DFT results

We ran r²SCAN+rVV10 with HSE06 band edges on the Cl_Se defect in Hg3Se2Cl2 (No. 199) and found that its ε(+/-) − Ev is 2.10 eV and its Ec − ε(+/-) is 0.79 eV.

When FeGe2 (I4/mcm) is calculated with r²SCAN, from the Fermi surface, the average plasma frequency is 2.27 eV.

When C3H8ClNO2 (No. 19) is calculated with hybrid DFT (HSE06), the theoretical band gap is 6.38 eV.

When La5Rh2Sn (No. 140) is calculated with DFT (r2SCAN), the electronic DOS at the Fermi energy is 0.82 per eV per atom.

When conduction electrons in In4AsP3 (No. 38) is calculated with HSE06 with spin–orbit coupling, the maximum PF/τ at 300 K is 1.0 ×10¹⁰ W/(m K² s), the maximum PF/τ at 600 K is 2.8 ×10¹⁰ W/(m K² s) and the maximum PF/τ at 900 K is 5.1 ×10¹⁰ W/(m K² s).

When Fe2CoSn (No. 216) is calculated with PBEsol+DMFT at 600 K with a fixed double counting, paramagnetic, the DMFT gap in the paramagnetic phase is 0.0 eV, the maximum instantaneous local moment along a single axis (DMFT) is 2.75 Bohr magnetons and the DMFT persistent local moment is 2.55 Bohr magnetons.

When ScTi3N4 (No. 65) is calculated with DFT (r2SCAN), the net spin moment is 0.00 μB per atom.

When HfNb2Mn3 (No. 123) is calculated with DFT (r2SCAN), the bulk modulus B is 201 GPa.

We ran DFT (r2SCAN) on Sc6PdSb2 (No. 189) and found that its modulus of rigidity is 43.5 GPa, its modulus of elasticity in tension is 110 GPa, its Poisson ratio (ν) is 0.27, its calculated density is 5.06 g/cm3, its inverse volume compressibility is 78.2 GPa and its A^U is 0.26.

When K2Mn3S4 (No. 13) is calculated with DFT (r2SCAN), the linear pressure coefficient of Eg is -64.5 meV/GPa, the theoretical band-gap deformation potential dE_g/d ln V is 1.89 eV, the theoretical volume deformation potential of the minimum direct band gap is 2.33 eV, the volume dependence of the magnetic moment, ∂ln m/∂ln V is 0.20 and the inverse volume compressibility is 29.3 GPa.

When diamond (carbon) (sheared by +4.5% between the [110] and [001] axes) is calculated with DD-r²SCANH, the theoretical band gap is 5.38 eV. In the lab, unstrained C (diamond, Fd-3m) shows a band gap of 5.4 eV (0 K).

We ran DFT (r2SCAN) on Ag6Au5Sn (No. 71) and found that its D(EF) with spin-orbit interaction is 0.27 per eV per atom.